DFT results

Task: estimate the r2SCAN+U+rVV10 result for triclinic TlAg2VCl6 (P1, no. 1).
Answer: formation energy -1.0 eV per atom